{"formula": "Ge1 Si3", "sg": "P4̄m2", "case": "+4.5% shear, axes [110] and [001]", "xc": "LAK", "energy relative to the unstrained cell [meV/atom]": 11.15, "shear stress [GPa]": 3.744}
{"formula": "cubic barium difluoride", "case": "-2% isotropic strain within the (111) plane", "xc": "RPBE", "energy relative to the unstrained cell [meV/atom]": 4.540, "mean in-plane stress, positive in tension [GPa]": -1.790}
{"formula": "Ti", "sg": "P6/mmm", "case": "+1.5% shear strain between [11-20] and [0001]", "xc": "EAM (force field)", "energy relative to the unstrained cell [meV/atom]": 0.192, "shear stress [GPa]": 0.226}
{"formula": "CoCuAl5", "sg": "Cm", "case": "+2.4% uniaxial strain along [010]", "xc": "MACE-MPA-0 (machine-learned potential)", "energy relative to the unstrained cell [meV/atom]": 3.049, "uniaxial stress, positive in tension [GPa]": 2.656}